DFT results

vdW-DF2 run on GaAl3N2P2 (space group P3m1), +1.5% biaxial strain in the (0001) plane (remark: without LO-TO splitting) finished: highest-frequency Γ mode without LO–TO splitting = 653 cm-1
DFT-r2SCAN run on Ir3Si (space group I4/mcm, tetragonal) finished: bulk resistivity times mean free path along the axis where the product is largest = 20.0 ×10⁻¹⁶ Ω m²
r²SCAN+rVV10 run on BaSrMnS3 (space group Pnma, orthorhombic), T = 600 K finished: median MFP of heat-carrying phonons = 16 nm, median phonon group velocity (heat-carrying modes) = 2.4 km/s, median relaxation time of heat-carrying phonons = 5.8 ps
r²SCAN+rVV10 run on hexagonal CdSe(11-20)/monoclinic YTaO4(010) stack finished: interface separation energy = 0.54 J m⁻², shortest interfacial contact distance = 2.35 Å, interfacial dipole shift = 0.20 eV
DFT-r2SCAN run on NaSmS2 (space group R-3m, rhombohedral), T = 300 K finished: grain-interior phonon thermal conductivity parallel to a at 100 nm grain size = 3.5 W m⁻¹ K⁻¹, lattice thermal conductivity along the b axis within a single 100 nm grain = 3.5 W m⁻¹ K⁻¹, intragrain lattice thermal conductivity along c for a grain size of 100 nm = 1.0 W m⁻¹ K⁻¹
evGW0 from r²SCAN run on ZnAlBiTe (space group R3m, rhombohedral) finished: evGW0 direct band gap = 1.31 eV
DFT-r2SCAN run on zinc oxide (ZnO) (space group F-43m, cubic), (100) slab, half a plane of Zn termination above O finished: direction-averaged surface stress (tensile positive) = -1.0 N/m
r²SCAN+rVV10 run on BaCaInN (space group Cmcm, orthorhombic) finished: principal component of the electric field gradient at the barium site = 11.2 ×10²¹ V/m², Ba quadrupolar asymmetry parameter η_Q = 1, Ba quadrupolar coupling magnitude = 63.9 MHz, frequency of the uppermost Ba NQR line = 36.8 MHz, principal component of the electric field gradient at the calcium site = -3.84 ×10²¹ V/m², Ca quadrupolar asymmetry parameter η_Q = 0.83
r²SCAN with HSE06 band edges run on magnesium metasilicate ilmenite, silicon-on-magnesium antisite defect finished: PL FWHM (300 K, hole capture, initial charge +1) = 1.02 eV
DFT (LDA) run on In3PSb2 (space group P3m1, trigonal) (remark: without LO-TO splitting) finished: highest-frequency Γ mode without LO–TO splitting = 301 cm-1
DFT-r2SCAN run on Sc6SiTe3Se2 (space group C2/m, monoclinic) finished: elastic shear modulus = 46.4 GPa, modulus of elasticity in tension = 115 GPa, Poisson's ratio σ = 0.24, density = 5.05 g/cc, modulus of hydrostatic compression = 73.4 GPa, A^U = 0.50
DFT-r2SCAN run on CuGe2P3 (space group Cc) finished: average frequency weighted by the Cu partial VDOS = 160 cm-1, average frequency weighted by the Ge partial VDOS = 192 cm-1, average frequency weighted by the P partial VDOS = 314 cm-1
r²SCAN+rVV10 shifted to the HSE06 gap run on NiAs-type magnesium telluride finished: long-wavelength refractive index = 2.81, high-frequency relative permittivity = 7.92, real part of the complex refractive index at 589 nm = 3.10, double refraction at long wavelengths = 0.023, birefringence value (Δn) at λ = 589 nm = 0.035, direct absorption edge (α = 1 μm⁻¹) = 2.96 eV
HSE06, on the structure from r²SCAN+U run on lithium manganese phosphate (LiMnPO4) (space group Pnma, orthorhombic) finished: high-frequency relative permittivity = 2.79
SCAN+rVV10 run on CaGaAsO (space group P63mc) finished: reciprocal of the direction-averaged inverse hole effective mass = 0.215 m0
DFT-HSE06 run on Sr2TaO4 (space group I4/mmm, tetragonal) finished: highest Ta on-site moment magnitude within atom-centered spheres = 0.20 Bohr magnetons
DFT-r2SCAN run on Ga7GeO12 (space group R-3, rhombohedral) finished: density = 6.12 g/cc, energy above the lowest-energy combination of other phases = 169 meV atom⁻¹, cohesive energy = 4.75 eV/atom, density of states at the Fermi energy = 0.05 per eV per atom
DFT-r2SCAN run on CaPt4In6 (space group I-42m, tetragonal) finished: bulk resistivity times mean free path along the axis where the product is largest = 27.1 ×10⁻¹⁶ Ω m²
DFT-r2SCAN run on CdBeO2 (space group I-42d, tetragonal) finished: largest linear electro-optic coefficient = 2.33 pm/V, maximum n³r = 20.4 pm/V, maximum n³r/ε with ε along the applied field = 1.96 pm/V
r²SCAN shifted to the HSE06 gap run on KInGe2O6 (space group C2/c, monoclinic) finished: n(589 nm) at 13° from c = 1.77, refractive index for 589 nm light polarised parallel to the b-axis = 1.79, 589 nm refractive index along an indicatrix axis inclined at 28° to a = 1.80
DFT-r2SCAN run on CuMnScSe3 (space group P21/m) (remark: elastically unstable) finished: C11 = 102 GPa, C12 = 33.5 GPa, C13 = 38.7 GPa, C22 = 143 GPa, C23 = 36.0 GPa, C33 = 111 GPa
r²SCAN+U run on Na3LiNiSeO6 (space group C2, monoclinic) finished: Ni magnetic moment = 1.68 Bohr magnetons
DFT-r2SCAN run on dicalcium manganate (Ca2MnO4) (space group I4/mmm, tetragonal) finished: enthalpy of formation = -2.82 eV/atom
DFT-r2SCAN run on Hf2SiAs3 (space group P-4m2, tetragonal) finished: optical reflectivity R at 450 nm = 49 %, optical reflectivity R at 550 nm = 48 %, optical reflectivity R at 633 nm = 48 %, optical reflectivity R at 650 nm = 48 %
r²SCAN+rVV10 run on Cd2TeS (space group P-4m2, tetragonal) finished: V/N = 29.5 Å3/atom
DFT-r2SCAN run on PbTe (space group P63/mmc) finished: computed band gap E_g = 0.39 eV [expt.: PbTe (phase not stated): band gap 0.31 eV (300 K, at L point)]
DFT-r2SCAN run on V4Mo3Ir (space group P4/mmm, tetragonal) finished: perceptual lightness L* = 82, CIELAB red-green coordinate a* = 1, color parameter b* = 1, CIELAB chroma = 2
DFT-r2SCAN run on VNiSi (space group Pnma) finished: V/N = 12.2 Å3/atom
r²SCAN+rVV10 shifted to the HSE06 gap run on KCuTiBr6 (space group C2) finished: computed E_onset − E_g = 0.05 eV, direct absorption edge (α = 10 μm⁻¹) = 1.88 eV, α_dir(589 nm) = 30 per μm, ideal solar cell efficiency η (thickness L = 0.5 μm, direct absorption) = 23.8 %
DFT-r2SCAN run on SrBi2O6 (space group P63/mcm, hexagonal), T = 300 K finished: frequency at which the normalised accumulated lattice thermal conductivity reaches 50% = 46 cm-1, frequency at which the normalised accumulated lattice thermal conductivity reaches 90% = 164 cm-1
r²SCAN+U run on CaBi2FeO6 (space group R3, rhombohedral) finished: ab-plane hole mass = 8.1 m0, effective hole mass along the crystallographic c axis = 9.6 m0
DFT-r2SCAN run on CsPO2S (space group P21/c, monoclinic) finished: enthalpy of formation = -1.91 eV/atom